First-principles data

Within hybrid DFT (HSE06), Mg on Hf's site next to Y on Hf's site in monoclinic HfO2 (P21/c) is found to have a net spin moment (charge 0) of 1 μB, a net spin moment (charge -1) of 0 μB and a net spin moment (charge -3) of 0 μB. Within hybrid DFT (HSE06), a phosphorus atom occupying a germanium lattice site next to a vacant germanium site in zinc blende SiGe (ordered alloy) (remark: P_Ge–v_Ge(0) can rearrange into a lower defect; P_Ge–v_Ge can rearrange into a lower defect) is found to have a net spin moment (charge 0) of 1 μB.